Computed values

Al$_{23}$Ni$_{6}$Ce$_{4}$ in No. 12, (001) facet, 2 Al termination above Al by r2SCAN meta-GGA -> E$_{surf}$ 1.43 J/m^2
tantalum tetraiodide in No. 12, (10$\bar{1}$) facet by r2SCAN+rVV10 -> E$_{surf}$ 0.14 J/m^2
NbMn$_{2}$Se$_{6}$ in No. 12, (20$\bar{1}$) facet, 2 Se termination above Se by r2SCAN+rVV10 -> E$_{surf}$ 0.19 J/m^2
CuS2 in R-3m, (11-20) surface, 12.7 Å film by SOGGA (remark: doubtful: it includes the strain energy of another functional's geometry) -> E$_{surf}$ 0.56 J/m^2
Li2LaAu in Pmmn, (011) surface by r2SCAN meta-GGA -> E$_{surf}$ 0.68 J/m^2
ScLaSe$_{2}$ in No. 166, (11$\bar{2}$0) facet, 4.0 Å thick layer by r2SCAN meta-GGA -> E$_{surf}$ 0.84 J/m^2
RhLaGe in No. 109, (110) facet, 6.1 Å thick layer by SevenNet-l3i5 (machine-learned potential) -> E$_{surf}$ 0.70 J/m^2
pseudobrookite ferric titanate, (100) facet, half a plane of Fe$_{2}$TiO$_{5}$ termination above Fe$_{2}$TiO$_{5}$ by r2SCAN+U -> E$_{surf}$ 1.04 J/m^2